DFT results

Ta6Fe5Ru in Cmmm by r2SCAN+SOC -> spin magnetisation 0.38 T
Ni6RhIr in P-6m2 by r2SCAN+SOC -> spin magnetisation 0.89 T
Co3Fe2 in I4/mmm by r2SCAN+SOC -> spin magnetisation 2.32 T
Cs3VCl6·4H2O in Immm by r2SCAN+SOC -> spin magnetisation 0.05 T
Rh5Ni2Fe in I4/mmm by r2SCAN+SOC -> spin magnetisation 0.79 T
Rh2Ni6Co in C2/m by r2SCAN+SOC -> spin magnetisation 0.91 T
La3PN5 in I4/mcm by r2SCAN+SOC -> spin magnetisation 0.09 T
Ni5Sb in Cmmm by r2SCAN+SOC -> spin magnetisation 0.26 T